Calculated properties

LaF3 (lanthanum(III) fluoride) (P6_3/mmc) / LDA / median energy of the optical transitions 11.35 eV
AlMgPt2 (P4/mmm) / LAK / density of states within about 0.2 eV of the Fermi level 0.220 states/eV per atom
GaO5SrTc (C2/c) / HSE06 / theoretical least direct gap 1.26 eV
Pt3Se7TeZr (P3m1), -1.5% uniaxial strain along [11-20] / rev-vdW-DF2 / volume 22.4 Å³/atom
a-IGTO (In:Sn:Ga = 60:35:5) / r2SCAN+rVV10 (remark: a learned potential made the glass; this method failed its lab check; its conductivities tend to be low) / Allen-Feldman thermal conductivity (100 K) 0.438 W/(m K) / Allen-Feldman thermal conductivity (150 K) 0.574 W/(m K) / Allen-Feldman thermal conductivity (200 K) 0.669 W/(m K) / Allen-Feldman thermal conductivity (250 K) 0.734 W/(m K) / Allen-Feldman thermal conductivity (400 K) 0.835 W/(m K) / Allen-Feldman thermal conductivity (500 K) 0.865 W/(m K)
Li5O4Pt (P-1) / r2SCAN shifted to the HSE06 gap / refractive index at long wavelengths 2.32 / electronic permittivity 5.40 / birefringence at long wavelengths 0.718 / birefringence at 589 nm 0.545 / onset of direct absorption at 1 per μm 1.55 eV / theoretical onset above band gap 0.04 eV
MgV3O9 (C2/c) / r2SCAN+U / largest atomic moment 0.33 μB / magnetisation 0.06 T / lead of parallel spins over the best other order 2 meV per magnetic atom
Ca2La2MgO12Ti3 (P1) / r2SCAN (remark: signs depend on the cell's orientation) / second-harmonic coefficient (d33) -0.48 pm/V / second-harmonic coefficient (d16) -0.44 pm/V / second-harmonic coefficient (d14) 0.26 pm/V / second-harmonic coefficient (d12) 0.06 pm/V
(100) MoSiTa surface (Pnma), 3.4 Å film / PBEsol (remark: doubtful) / density of states within about 0.2 eV of the Fermi level 0.758 states/eV per atom
In7Sn5 (Pmm2) / PET-MAD-S 1.6 (machine-learned potential) (remark: doubtful: it relaxed to a cell whose proportions differ from the given one's by over 8%) / energy of formation 0.09 eV/atom
B2C3Th2 (Pnnm) / r2SCAN+SOC (remark: The undoped crystal's own electrons and holes change the coefficient by 10 μV/K or more up to 10²¹ per cm³ at 300 K, up to 10²¹ at 600 K and up to 10²¹ at 900 K, and the second set's often at heavier doping and lower temperature too. Those values, of which some even have their sign reversed, hang on the overlap, and on giving electrons and holes the same relaxation time. r2SCAN can close a real gap. HSE06 gives these bands no gap) / undoped conductivity over relaxation time (a, 300 K) 340 ×10¹⁸ per Ω m s / undoped conductivity over relaxation time (a, 600 K) 340 ×10¹⁸ per Ω m s / undoped conductivity over relaxation time (a, 900 K) 350 ×10¹⁸ per Ω m s / undoped conductivity over relaxation time (b, 300 K) 34 ×10¹⁸ per Ω m s / undoped conductivity over relaxation time (b, 600 K) 35 ×10¹⁸ per Ω m s / undoped conductivity over relaxation time (b, 900 K) 39 ×10¹⁸ per Ω m s
Mg3BN3 (magnesium boronitride) (P4/mmm), +2% uniaxial strain along [001] / r2SCAN / mean transverse strain -0.323 %